In2Ga3Sb5 (R3m) by r2SCAN meta-GGA -> volume of the unit cell (hexagonal axes, 30 atoms) 941.6 Å³
CaAlF5 (Cm) by DFT (PBE) -> unit cell volume (Z = 2) 192.9 Å³
ω-Nb (P6/mmm, #191) by DFT (PBEsol) -> cell volume V 53.53 Å³, number of atoms in the cell 3, volume per atom 17.84 Å³
MgMoN2 (P63/mmc, #194) by r2SCAN meta-GGA -> volume of the conventional unit cell (8 atoms) 77.16 Å³, volume per atom 9.645 Å³
Br2Ga (Cm, #8) by optB88-vdW -> unit cell volume 404.5 Å³, number of atoms in the cell 12, volume per atom 33.71 Å³
Nb4As3P (Cm) by PET-OMAD-S (machine-learned potential) -> conventional cell volume 268.8 Å³, number of atoms in the cell 16
C3SnSr2 (C2/m, #12) by r2SCAN meta-GGA -> conventional cell volume 2759 Å³, number of atoms in the cell 120, volume per atom 22.99 Å³
OSc2Ti6 (P-3m1, #164) by r2SCAN+D3(BJ) -> unit cell volume (9 atoms) 150.1 Å³